Formula, Symmetry, Case, Functional, Remark, Result
Ge4Si5Sn3, #6, -, TPSS, -, computed energy of the lowest unoccupied state relative to the highest occupied state 0.000 eV
HfZrO4, Pc, "F on O's site next to La on Hf's site, an ordered alloy", PBE0, the host may rearrange around F_O–La_Hf(+2), (2+/+) defect level above the top of the valence band 0.88 eV
Mg4VO5, R-3m, temperature: 300, Boltzmann equation in r²SCAN+U, -, "mean relative phonon linewidth at 300 K (BTE, r2SCAN+U) 0.84 %"
AlIn4P4Sb, #44, on the lattice of In4AlAs4Sb, SevenNet-l3i5 (machine-learned potential), -, bulk modulus B_0 35 GPa